{"formula": "cubic SrO (100) with a trigonal CaMg2N2 (0001) overlayer", "xc": "r2SCAN+rVV10", "ideal work of separation (W_sep) [J/m^2]": 0.60, "minimum distance across the interface d_min [angstrom]": 2.01, "interface dipole potential [eV]": 1.38}
{"formula": "orthorhombic Ag2SO4 (111) with a tetragonal SnO2 (100) overlayer, lattice match 2", "xc": "r2SCAN+rVV10", "ideal work of separation (W_sep) [J/m^2]": 0.930, "minimum distance across the interface d_min [angstrom]": 2.04, "interface dipole potential [eV]": 1.37}
{"formula": "orthorhombic Li2PdO2 (001) with a rhombohedral RbTbSe2 (10-14) overlayer", "xc": "r2SCAN+rVV10", "ideal work of separation (W_sep) [J/m^2]": 0.61, "minimum distance across the interface d_min [angstrom]": 2.45, "interface dipole potential [eV]": 0.83}
{"formula": "film of Co (0001) on BaO-terminated cubic perovskite-structured BaTiO3 (001)", "xc": "r2SCAN+rVV10", "remark": "the interface didn't stay intact; this method failed a lab check: a work of adhesion's change between two substrates", "separation work [J/m^2]": 0.88, "metal–substrate work of adhesion W_a (not exceeding 2σ_metal) [J/m^2]": 0.88, "equilibrium wetting angle θ_eq [deg]": 131}
{"formula": "tetragonal PtS (110) with a γ-Li3PO4 (100) overlayer", "xc": "r2SCAN+rVV10", "ideal work of separation (W_sep) [J/m^2]": 0.788, "minimum distance across the interface d_min [angstrom]": 2.42, "interface dipole potential [eV]": -2.22}
{"formula": "P21/m HfSe3(001) on Pnma Ca3SiO(001)", "xc": "r2SCAN+rVV10", "ideal work of separation (W_sep) [J/m^2]": 1.29, "minimum distance across the interface d_min [angstrom]": 2.96}
{"formula": "trigonal SnSe2 (0001) with a cubic CeO2 (111) overlayer", "xc": "r2SCAN+rVV10", "ideal work of separation (W_sep) [J/m^2]": 0.439, "minimum distance across the interface d_min [angstrom]": 3.35, "interface dipole potential [eV]": 0.392}
{"formula": "t-ZrO2 (001) with a face-centered cubic Al (100) overlayer", "xc": "r2SCAN+rVV10", "remark": "this method failed a lab check: work of separation", "ideal work of separation (W_sep) [J/m^2]": 1.16}
{"formula": "P2/c InNbO4(110) on F-43m CdSe(110)", "xc": "r2SCAN+rVV10", "ideal work of separation (W_sep) [J/m^2]": 0.517, "minimum distance across the interface d_min [angstrom]": 2.24, "interface dipole potential [eV]": -0.186}
{"formula": "tetragonal Hf3Ge2 (100) with a cubic Nb3Ge (100) overlayer", "xc": "r2SCAN+rVV10", "ideal work of separation (W_sep) [J/m^2]": 4.10, "minimum distance across the interface d_min [angstrom]": 2.58, "contact potential across the interface [eV]": 0.261}
{"formula": "monoclinic Ba2ZnO3 (001) with a cubic ScAl3 (100) overlayer", "xc": "r2SCAN+rVV10", "remark": "this method failed a lab check: work of separation", "ideal work of separation (W_sep) [J/m^2]": 1.27}
{"formula": "F-43m GaP(110) on I4/mmm Ba2ZrO4(001)", "xc": "r2SCAN+rVV10", "ideal work of separation (W_sep) [J/m^2]": 0.534, "minimum distance across the interface d_min [angstrom]": 1.82, "interface dipole potential [eV]": 1.95}